Calculated properties

| crystal | space group | theory | remark | intrinsic S_aa(300 K) [μV K⁻¹] | intrinsic S_aa(600 K) [μV K⁻¹] | intrinsic S_aa(900 K) [μV K⁻¹] | intrinsic Seebeck coefficient along the c axis at 300 K [μV K⁻¹] | intrinsic Seebeck coefficient along the c axis at 600 K [μV K⁻¹] | intrinsic Seebeck coefficient along the c axis at 900 K [μV K⁻¹] |
|---|---|---|---|---|---|---|---|---|---|
| Ba2Ca2BiSbS | I4mm, #107 | r2SCAN+SOC | The undoped crystal's own electrons and holes change the coefficient by 10 μV/K or more up to 10¹⁸ per cm³ at 600 K and up to 10¹⁹ at 900 K, and the second set's often at heavier doping and lower temperature too. Those values hang on the gap, and on giving electrons and holes the same relaxation time. r2SCAN usually makes a gap too narrow. HSE06 gives these bands a gap of 0.56 eV | 23 | -24 | -39 | -597 | -128 | 51 |
| MgZrPt2Sb2 | I-42d, #122 | HSE06+SOC | - | -140 | 27 | 80 | 69 | 62 | 122 |